r2SCAN shifted to the HSE06 gap run on ScIrZn4 [F-43m] finished: linear absorption coefficient (direct transitions, 589 nm) = 35 per μm, ideal solar cell efficiency for a 0.5 μm thick absorber with direct absorption only = 30.3 %
r2SCAN shifted to the HSE06 gap run on Na8ZrP4 [Fd-3m] finished: linear absorption coefficient (direct transitions, 589 nm) = 0.00 per μm, ideal solar cell efficiency for a 0.5 μm thick absorber with direct absorption only = 11.5 %
r2SCAN+U shifted to the HSE06 gap run on WP2O7 [Pa-3] finished: linear absorption coefficient (direct transitions, 589 nm) = 0.70 per μm, ideal solar cell efficiency for a 0.5 μm thick absorber with direct absorption only = 11.8 %
r2SCAN shifted to the HSE06 gap run on Ba2ScPuO6 [Fm-3m] finished: linear absorption coefficient (direct transitions, 589 nm) = 0.00 per μm, ideal solar cell efficiency for a 0.5 μm thick absorber with direct absorption only = 6.0 %
r2SCAN shifted to the HSE06 gap+SOC run on ordered Mg0.125Cd0.875Te [F-43m] finished: linear absorption coefficient (direct transitions, 589 nm) = 4.8 per μm, ideal solar cell efficiency for a 0.5 μm thick absorber with direct absorption only = 28.8 %
r2SCAN+rVV10 shifted to the HSE06 gap run on Tl2PtCl6 [Fm-3m] finished: linear absorption coefficient (direct transitions, 589 nm) = 0.00 per μm, ideal solar cell efficiency for a 0.5 μm thick absorber with direct absorption only = 3.5 %
r2SCAN shifted to the HSE06 gap run on ZnCr2Se2S2 [F-43m] finished: linear absorption coefficient (direct transitions, 589 nm) = 0.32 per μm, ideal solar cell efficiency for a 0.5 μm thick absorber with direct absorption only = 17.2 %
r2SCAN+rVV10 shifted to the HSE06 gap run on Sr6Bi2P [P21/c] finished: linear absorption coefficient (direct transitions, 589 nm) = 27 per μm
r2SCAN+rVV10 shifted to the HSE06 gap run on Rb4CaU3S12 [Im-3m] finished: linear absorption coefficient (direct transitions, 589 nm) = 34 per μm, ideal solar cell efficiency for a 0.5 μm thick absorber with direct absorption only = 32.0 %
r2SCAN shifted to the HSE06 gap+SOC run on Rb2TiAt6 [Fm-3m] finished: linear absorption coefficient (direct transitions, 589 nm) = 14 per μm, ideal solar cell efficiency for a 0.5 μm thick absorber with direct absorption only = 31.2 %
r2SCAN+rVV10 shifted to the HSE06 gap run on cubic antiperovskite K3OBr finished: linear absorption coefficient (direct transitions, 589 nm) = 0.00 per μm, ideal solar cell efficiency for a 0.5 μm thick absorber with direct absorption only = 16.5 %